DFT results

crystal  space group  functional  remark  result
Fe1 Ni3  R-3m  DFT-r2SCAN  -  magnetic moment per formula unit 4.87 μB
Sc2Os3Co  R-3m  optB88-vdW  -  net magnetic moment 0.45 μB/formula unit
sodium dihydrogen phosphide  Imm2  DFT-r2SCAN  -  M_tot per f.u. 0.00 μB
La2 Mg1 N1 V1  P4/mmm  DFT-r2SCAN  -  magnetic moment 0.00 μB/formula unit
As1 Cd1 La1 O1  P4/nmm  DFT-PBE  -  net magnetic moment 0.00 μB/formula unit
Ba1 Br2 Cl4  I4/mmm  DFT-r2SCAN  -  magnetic moment 0.00 μB per formula unit
Li3Mo2N4  R-3m  DFT-r2SCAN  -  total magnetic moment 0.00 μB per formula unit
Bi2 Eu1 Li3 S6  C2/m  BEEF-vdW  another spin order may be lower  net moment per formula unit 6.14 μB
Au3 Co3 Fe1  Cm  DFT-r2SCAN  another spin order may be lower  M_tot 8.84 μB per formula unit
Cs1 F5 Fe2  C2/c  PBE+U  -  magnetic moment 0.00 μB/formula unit
Cl2 Fe1 I4 Th1  C2/c  r2SCAN+U  the magnetic order is undecided  magnetic moment 0.00 μB/formula unit
Fe1 Ga1 Ir1 Sc1  F-43m  BEEF-vdW  another spin order may be lower  net moment per formula unit 0.83 μB
Ba1 F8 Lu2  I222  DFT-PBE  -  magnetic moment 0.00 μB/formula unit
CaCoO2  P4/mmm  DFT (LDA)  another spin order may be lower  total magnetic moment 1.93 μB per formula unit
Lu1 Mg1 Pt1  Pnma  DFT-r2SCAN  -  net moment per formula unit 0.00 μB
Br2 I1 W1  Cmcm  r2SCAN+U  -  total magnetic moment 0.00 μB per formula unit